Calculated properties

formula  space group  theory  result
low-temperature 4H-strontium manganite  -  r2SCAN+U  electric field gradient (EFG) Vzz at manganese nuclei -0.75 ×10²¹ V/m²; EFG asymmetry parameter η at the Mn site 0.28; magnitude of CQ(Mn) 6.00 MHz; max. NQR freq. (Mn) 1.77 MHz
AlZnDy  No. 194  DFT (r2SCAN)  electric field gradient (EFG) Vzz at zinc nuclei 6.02 ×10²¹ V/m²; EFG asymmetry parameter η at the Zn site 0.00; magnitude of CQ(Zn) 17.8 MHz; max. NQR freq. (Zn) 5.33 MHz; electric field gradient (EFG) Vzz at aluminum nuclei 2.27 ×10²¹ V/m²; EFG asymmetry parameter η at the Al site 0.00
VNbTa4  No. 12  DFT (r2SCAN)  electric field gradient (EFG) Vzz at niobium nuclei 1.33 ×10²¹ V/m²; EFG asymmetry parameter η at the Nb site 0.51; magnitude of CQ(Nb) 10.3 MHz; max. NQR freq. (Nb) 1.68 MHz; electric field gradient (EFG) Vzz at vanadium nuclei -0.91 ×10²¹ V/m²; EFG asymmetry parameter η at the V site 0.66
LaAuTeS  Pbcm  r2SCAN+rVV10  electric field gradient (EFG) Vzz at lanthanum nuclei -5.03 ×10²¹ V/m²; EFG asymmetry parameter η at the La site 0.22; magnitude of CQ(La) 25.0 MHz; max. NQR freq. (La) 5.34 MHz; electric field gradient (EFG) Vzz at tellurium nuclei 26.1 ×10²¹ V/m²; EFG asymmetry parameter η at the Te site 0.99
Ba3U2O19As4  No. 15  DFT (r2SCAN)  electric field gradient (EFG) Vzz at uranium nuclei 90.3 ×10²¹ V/m²; EFG asymmetry parameter η at the U site 0.37
ReBaN3  No. 15  DFT (r2SCAN)  electric field gradient (EFG) Vzz at rhenium nuclei 11.2 ×10²¹ V/m²; EFG asymmetry parameter η at the Re site 0.57; magnitude of CQ(Re) 528 MHz; max. NQR freq. (Re) 150 MHz
RuMgF6  No. 148  DFT (r2SCAN)  electric field gradient (EFG) Vzz at magnesium nuclei -0.53 ×10²¹ V/m²; EFG asymmetry parameter η at the Mg site 0.28; magnitude of CQ(Mg) 2.54 MHz; max. NQR freq. (Mg) 0.750 MHz; electric field gradient (EFG) Vzz at ruthenium nuclei 25.1 ×10²¹ V/m²; EFG asymmetry parameter η at the Ru site 0.04
Ho21Cs6Te34Cl  No. 12  r2SCAN+rVV10  electric field gradient (EFG) Vzz at chlorine nuclei -0.058 ×10²¹ V/m²; EFG asymmetry parameter η at the Cl site 0.12; magnitude of CQ(Cl) 0.114 MHz; max. NQR freq. (Cl) 0.057 MHz
BiRh3H  No. 221  DFT (r2SCAN)  electric field gradient (EFG) Vzz at rhodium nuclei -3.04 ×10²¹ V/m²; EFG asymmetry parameter η at the Rh site 0.00; electric field gradient (EFG) Vzz at bismuth nuclei 0.00 ×10²¹ V/m²; electric field gradient (EFG) Vzz at hydrogen nuclei 0.00 ×10²¹ V/m²
Bi5InMg6  No. 2  r2SCAN+rVV10  electric field gradient (EFG) Vzz at indium nuclei -28.6 ×10²¹ V/m²; EFG asymmetry parameter η at the In site 0.84; magnitude of CQ(In) 534 MHz; max. NQR freq. (In) 83.8 MHz
V3Cr2Ni  P4/mmm  DFT (r2SCAN)  electric field gradient (EFG) Vzz at chromium nuclei 0.66 ×10²¹ V/m²; EFG asymmetry parameter η at the Cr site 0.00; magnitude of CQ(Cr) 2.40 MHz; max. NQR freq. (Cr) 1.20 MHz; electric field gradient (EFG) Vzz at nickel nuclei -1.54 ×10²¹ V/m²; EFG asymmetry parameter η at the Ni site 0.00
NpCu2Na2Te4  No. 2  r2SCAN+rVV10  electric field gradient (EFG) Vzz at sodium nuclei 0.41 ×10²¹ V/m²; EFG asymmetry parameter η at the Na site 0.74; magnitude of CQ(Na) 1.04 MHz; max. NQR freq. (Na) 0.566 MHz; electric field gradient (EFG) Vzz at copper nuclei -1.65 ×10²¹ V/m²; EFG asymmetry parameter η at the Cu site 0.73
Np2PbRb2Se6  No. 12  r2SCAN+rVV10  electric field gradient (EFG) Vzz at rubidium nuclei -3.75 ×10²¹ V/m²; EFG asymmetry parameter η at the Rb site 0.49; magnitude of CQ(Rb) 12.1 MHz; max. NQR freq. (Rb) 6.30 MHz; electric field gradient (EFG) Vzz at lead nuclei -3.31 ×10²¹ V/m²; EFG asymmetry parameter η at the Pb site 0.19
Sc6C2O2N  No. 12  DFT (r2SCAN)  electric field gradient (EFG) Vzz at carbon nuclei 0.51 ×10²¹ V/m²; EFG asymmetry parameter η at the C site 0.19; electric field gradient (EFG) Vzz at oxygen nuclei -1.03 ×10²¹ V/m²; EFG asymmetry parameter η at the O site 0.26; magnitude of CQ(O) 0.639 MHz; max. NQR freq. (O) 0.189 MHz
FeAmTeO6  P-31c  r2SCAN+U  electric field gradient (EFG) Vzz at iron nuclei 2.53 ×10²¹ V/m²; EFG asymmetry parameter η at the Fe site 0.15; electric field gradient (EFG) Vzz at tellurium nuclei 1.94 ×10²¹ V/m²; EFG asymmetry parameter η at the Te site 0.45; electric field gradient (EFG) Vzz at oxygen nuclei 9.73 ×10²¹ V/m²; EFG asymmetry parameter η at the O site 0.54
BYNO  No. 87  DFT (r2SCAN)  electric field gradient (EFG) Vzz at barium nuclei -3.41 ×10²¹ V/m²; EFG asymmetry parameter η at the Ba site 0.00; magnitude of CQ(Ba) 19.4 MHz; max. NQR freq. (Ba) 9.72 MHz; electric field gradient (EFG) Vzz at yttrium nuclei 0.027 ×10²¹ V/m²; EFG asymmetry parameter η at the Y site 0.00
InCuY2Se4  No. 63  r2SCAN+rVV10  electric field gradient (EFG) Vzz at yttrium nuclei 0.52 ×10²¹ V/m²; EFG asymmetry parameter η at the Y site 0.43; electric field gradient (EFG) Vzz at copper nuclei 2.27 ×10²¹ V/m²; EFG asymmetry parameter η at the Cu site 0.85; magnitude of CQ(Cu) 12.1 MHz; max. NQR freq. (Cu) 6.74 MHz
Zn5Ag7Sc  No. 44  DFT (r2SCAN)  electric field gradient (EFG) Vzz at scandium nuclei -0.61 ×10²¹ V/m²; EFG asymmetry parameter η at the Sc site 0.54; magnitude of CQ(Sc) 3.25 MHz; max. NQR freq. (Sc) 0.675 MHz
Re2CdHgO8  No. 12  r2SCAN+rVV10  electric field gradient (EFG) Vzz at cadmium nuclei 5.36 ×10²¹ V/m²; EFG asymmetry parameter η at the Cd site 0.40; magnitude of CQ(Re) 24.8 MHz; max. NQR freq. (Re) 6.61 MHz
GaMnTi2  No. 123  DFT (r2SCAN)  electric field gradient (EFG) Vzz at titanium nuclei -0.32 ×10²¹ V/m²; EFG asymmetry parameter η at the Ti site 0.00; magnitude of CQ(Ti) 1.93 MHz; max. NQR freq. (Ti) 0.415 MHz; electric field gradient (EFG) Vzz at manganese nuclei 3.03 ×10²¹ V/m²; EFG asymmetry parameter η at the Mn site 0.00
BaMnPO4F2  No. 14  r2SCAN+U  electric field gradient (EFG) Vzz at barium nuclei -7.48 ×10²¹ V/m²; EFG asymmetry parameter η at the Ba site 0.95; magnitude of CQ(Ba) 42.7 MHz; max. NQR freq. (Ba) 24.4 MHz; electric field gradient (EFG) Vzz at phosphorus nuclei -2.48 ×10²¹ V/m²; EFG asymmetry parameter η at the P site 0.23
SnLiK2Cl5  No. 36  r2SCAN+rVV10  electric field gradient (EFG) Vzz at lithium nuclei 0.145 ×10²¹ V/m²; EFG asymmetry parameter η at the Li site 0.07; magnitude of CQ(Li) 0.141 MHz; max. NQR freq. (Li) 0.070 MHz; electric field gradient (EFG) Vzz at tin nuclei -14.9 ×10²¹ V/m²; EFG asymmetry parameter η at the Sn site 0.49
VMnK2F6  No. 225  r2SCAN+U  electric field gradient (EFG) Vzz at potassium nuclei 0.00 ×10²¹ V/m²; electric field gradient (EFG) Vzz at manganese nuclei 0.00 ×10²¹ V/m²; electric field gradient (EFG) Vzz at vanadium nuclei 0.00 ×10²¹ V/m²; electric field gradient (EFG) Vzz at fluorine nuclei 6.15 ×10²¹ V/m²; EFG asymmetry parameter η at the F site 0.00
SrLaAuTe3  Pnma  r2SCAN+rVV10  electric field gradient (EFG) Vzz at strontium nuclei 2.47 ×10²¹ V/m²; EFG asymmetry parameter η at the Sr site 0.76; magnitude of CQ(Sr) 18.2 MHz; max. NQR freq. (Sr) 2.89 MHz; electric field gradient (EFG) Vzz at lanthanum nuclei 3.46 ×10²¹ V/m²; EFG asymmetry parameter η at the La site 0.73